Rb2MnCl4 (space group I4/mmm) by PBEsol => volume of the unit cell 398.1 Å³, number of atoms in the cell 14, volume per atom 28.44 Å³
Ag₄Al₅ (space group No. 2) by PBEsol => unit-cell volume 145.7 Å³, number of formula units Z 1, volume per atom 16.19 Å³
SrLa4HgSe8 (space group I-4) by PET-MAD-S 1.6 (machine-learned potential) => volume of the unit cell 762.0 Å³, number of formula units Z 2
Y₃Cu₂Ga (space group No. 63) by r²SCAN+rVV10 => cell volume (24 atoms) 529.0 Å³, volume per atom 22.04 Å³
TiFe₆Ge₄Si₂ (space group No. 191) by r2SCAN (remark: doubtful: this method may have relaxed the cell to another structure than the given one) => volume of the unit cell 172.0 Å³, number of formula units Z 1
Al₂In₂N₂PAs (space group No. 8) by PET-OMat-S (machine-learned potential) => cell volume V 295.4 Å³, number of formula units Z 2
KMgRhF₆ (space group No. 33) by rev-vdW-DF2 => unit cell volume (Z = 4) 497.2 Å³
Li₂Pb₂Se₃ (space group No. 12) by TM (remark: doubtful: the cell isn't fully relaxed) => unit cell volume (Z = 2) 339.3 Å³, volume per atom 24.24 Å³
Li₄EuIn (space group No. 139) by r2SCAN => volume of the unit cell 330.8 Å³, number of formula units Z 2, volume per atom 27.57 Å³
Ti₂TaNbRu₄ (space group No. 123) by PBE => conventional cell volume 122.3 Å³, number of atoms in the cell 8
In5GaAs3Sb3 (space group Pmm2) by PET-OMat-S (machine-learned potential) => conventional cell volume 383.4 Å³, number of formula units Z 1
MgVCrO₄ (space group No. 74) by PBEsol => volume of the conventional unit cell (Z = 4) 287.1 Å³, volume per atom 10.25 Å³